Calculated properties

According to DFT (LDA), BaCuTeF in P4/nmm has a volume of the conventional unit cell (8 atoms) of 169.4 Å³.
At the PET-OMat-S (machine-learned potential) level, Ga4NAs2Sb in Pmm2, no. 25 shows a volume of the conventional unit cell of 171.5 Å³, a number of atoms in the cell of 8 and a volume per atom of 21.43 Å³.
According to DFT-PBE, Cd2Hg2S3Te in P3m1, no. 156 has a volume of the conventional unit cell of 231.6 Å³, a number of atoms in the cell of 8 and a volume per atom of 28.94 Å³.
At the r2SCAN+rVV10 level, TeS4O14 in P2_1/c, no. 14 shows a volume of the conventional unit cell of 997.1 Å³, a number of atoms in the cell of 76 and a volume per atom of 13.12 Å³.
At the DFT-PBEsol level, Cs2NaInF6 in Fm-3m shows a volume of the conventional unit cell of 698.1 Å³ and a number of formula units Z of 4.
At the DFT-r2SCAN level, ScZr2Pd3 in P4/mmm, no. 123 shows a volume of the conventional unit cell (6 atoms) of 109.9 Å³.
At the DFT (LDA) level, CoNiSn2 in P4/mmm, no. 123 shows a volume of the conventional unit cell of 59.04 Å³ and a number of formula units Z of 1.
At the DFT-r2SCAN level, NiZnSi in Imma, no. 74 shows a volume of the conventional unit cell of 165.5 Å³, a number of atoms in the cell of 12 and a volume per atom of 13.79 Å³.
According to DFT-r2SCAN, Cu2Ag3Al in P-62m has a volume of the conventional unit cell of 89.64 Å³ and a number of formula units Z of 1.
According to r2SCANh, byströmite (magnesium antimonate) has a volume of the conventional unit cell of 199.6 Å³ and a number of formula units Z of 2.
At the RPBE level, L12 LaPb3 shows a volume of the conventional unit cell (Z = 1) of 127.2 Å³ and a volume per atom of 31.81 Å³.
At the r2SCAN+rVV10 level, Cu3Au-type TiPt3 shows a volume of the conventional unit cell (4 atoms) of 60.04 Å³.
According to DFT-r2SCAN, Co2NiBe3 in P-3m1, no. 164 has a volume of the conventional unit cell of 51.12 Å³, a number of formula units Z of 1 and a volume per atom of 8.520 Å³.
At the DFT-r2SCAN level, CdHgZn6Te8 in P3m1, no. 156 shows a volume of the conventional unit cell of 483.1 Å³ and a number of atoms in the cell of 16.
According to DFT-r2SCAN, Sc5Ta2N8 in C2/m, no. 12 has a volume of the conventional unit cell (30 atoms) of 353.1 Å³ and a volume per atom of 11.77 Å³.
According to r2SCAN+rVV10, AlTi4N3 MAX phase has a volume of the conventional unit cell (16 atoms) of 179.0 Å³.